Simulation summary

At the r2SCAN meta-GGA level, Y4AlSi4 (space group C2/m, monoclinic) shows a density of states at the Fermi level of 0.45 per eV per atom.
At the MACE-MPA-0 (machine-learned potential) level, TiVGe (space group I4/mmm) (+1% uniaxial strain along [100], other dimensions held) (remark: without LO-TO splitting) shows a highest Γ-point phonon frequency of 267 cm^-1.
According to r2SCAN+SOC, n-type carriers in Na2SrP4O12 (space group P4/nbm, tetragonal) has a 900 K Seebeck coefficient when doped to 1e+18 carriers per cubic centimeter of -552 μV K⁻¹, a 900 K Seebeck coefficient when doped to 1e+19 carriers per cubic centimeter of -355 μV K⁻¹ and a 900 K Seebeck coefficient when doped to 1e+20 carriers per cubic centimeter of -172 μV K⁻¹.
According to r2SCAN+rVV10, a C (111) [Fd-3m]/InGaO3 (0001) [P63/mmc] junction has a shortest film–substrate distance of 1.39 Å.
At the r2SCAN+rVV10 level, Ba6BiP2I3 (space group C2/m) shows an E_hull of 13 meV/atom, a cohesive energy of the solid of 3.93 eV per atom, a density of 4.86 g cm⁻³ and a heat of formation with spin-orbit effects included of -1.646 eV per atom.
According to r2SCAN meta-GGA, Ni2Cu3Al (space group Cmmm, orthorhombic) has a nickel 3d density of states at the Fermi energy per eV per nickel atom of 0.46, a copper 3d density of states at the Fermi energy per eV per copper atom of 0.095 and an aluminum 3p density of states at the Fermi energy per eV per aluminum atom of 0.30.
According to r2SCAN meta-GGA, CuMg31O32 (space group Pm-3m, cubic) has a Cu atomic magnetic moment μ(Cu) of 0.69 Bohr magnetons.
At the r2SCAN+rVV10 level, CuS2F (space group C2221, orthorhombic) shows an unscreened Drude ħω_p of 2.08 eV, a smallest principal value of unscreened ħω_p of 1.61 eV, a lowest plasmon excitation energy of 18.86 eV, a solar absorptance at zero transmittance of 50 %, a luminous transmittance of a 10 nm thick film of 34 % and a hyperbolic window width of 0.00 eV.
According to r2SCAN meta-GGA, Hf3TiRh2 (space group P4/mmm, tetragonal) has a relative change in magnetic moment per unit volumetric strain, (dM/M)/(dV/V) of 1.22 and a bulk modulus (K) of 154 GPa.
According to r2SCAN+rVV10, arsenic monoselenide (space group Pmma, orthorhombic) has an average volume of arsenic atoms by Bader partitioning of 23.1 Å³ and an average volume of selenium atoms by Bader partitioning of 35.5 Å³.
According to PBEsol+DMFT, MnAu2Ga (space group Fm-3m, cubic) (under uniaxial strain of +2.4% in the [110] direction) has a largest local d moment surviving at long times in the paramagnet of 3.793 Bohr magnetons and a largest instantaneous d-shell magnetic moment of 3.888 Bohr magnetons.
At the Boltzmann transport at a constant relaxation time (r2SCAN's bands fitted to HSE06's, with spin-orbit coupling) level, bismuth telluride (space group Fddd, orthorhombic) (temperature: 600, bands: hse06, doping: 19) shows a Seebeck coefficient at 600 K and a hole concentration of 10¹⁹ cm⁻³ in the constant relaxation time approximation of 10 μV K⁻¹, a hole inertial (conductivity) effective mass at 600 K for p = 10¹⁹ cm⁻³ of 1.43 mₑ, a hole Fermi-surface complexity factor (carrier density 10¹⁹ cm⁻³, T = 600 K) of 1.3, a maximum p-type power factor at 600 K (τ = 10 fs) of 17.3 μW/(cm K²), a p-type PF_max (best axis, 600 K, τ = 10 fs) of 26.7 μW/(cm K²) and a thermoelectric power factor (PF) anisotropy ratio, best/worst axis, with hole doping optimised for the best axis (T = 600 K) of 2.2.
At the HSE06 hybrid DFT level, TaAu2 (space group P6/mmm, hexagonal) shows an average volume per atom of 17.1 Å³/atom.
At the r2SCAN meta-GGA level, Ag16GaAl15Se8S24(112) surface (space group P1, triclinic) shows a γ_surf of 0.52 J m-2.
According to r2SCAN meta-GGA, aluminum replacing silicon at the interface between NiSi2(110) and Si(110) (1.59 x 10^14 cm^-2) (remark: an idealized interface; this method failed its lab check) has a site energy w.r.t. the main interface site (substitutional, bulk-like Si) of 1.87 eV, a ΔE vs. main interface site (Si site, atomic layer 5 of Si) of 1.75 eV, an energy for Si-site substitution in the third atomic layer of Si with respect to the main interfacial site of 1.57 eV, an energy on the substitutional site in the first atomic layer of Si relative to the main interface site of 0.78 eV, an energy with respect to the main interfacial site when replacing silicon in the first atomic layer of NiSi2 of 0.00 eV and an energy difference ΔE (Si site in the 2nd NiSi2 atomic plane minus main interfacial site) of 0.00 eV.
At the r2SCAN meta-GGA level, the 237Np Mössbauer resonance in Ba2NpCmO6 (space group C2/m, monoclinic) shows an isomer shift at Np nuclei (NpAl2 standard) of -37 mm/s.
According to r2SCAN+rVV10, Cd4ZnS5(11-20) surface (space group R3m, rhombohedral) has a surface ionization energy of 6.28 eV.
According to r2SCAN meta-GGA, TaNiB (space group Cmcm, orthorhombic) has a reflectance (λ = 450 nm) of 51 %, a reflectance (λ = 550 nm) of 52 %, a reflectance (λ = 633 nm) of 53 % and a reflectance (λ = 650 nm) of 54 %.
According to r2SCAN meta-GGA, LaOs2Si2 (space group I4/mmm) has a formation energy of -0.76 eV per atom.
According to r2SCAN+rVV10, Y6GeSi2Te3 (space group C2/m) has an unscreened Drude ħω_p of 1.87 eV, a smallest principal value of unscreened ħω_p of 1.70 eV, a lowest plasmon excitation energy of 15.26 eV, a solar absorptance at zero transmittance of 61 %, a luminous transmittance of a 10 nm thick film of 41 % and a hyperbolic window width of 0.00 eV.
At the r2SCAN+U, scaled to measurement level, Na2ZnGaF7 (space group Imma, orthorhombic) shows a Mn²⁺ emission energy (r2SCAN+U) of 2.09 eV.
According to r2SCAN+rVV10, 2L-CaHCl (remark: this method failed a lab check: normal stiffness) has an interlayer normal stiffness of 66.2 GPa/nm.
At the DFT (PBEsol) level, CdHg2Zn3S6 (space group P3m1) shows an electron effective mass of 0.07 mₑ.
At the r2SCAN meta-GGA level, CaP (space group P-62m) shows a formation energy of -1.28 eV per atom.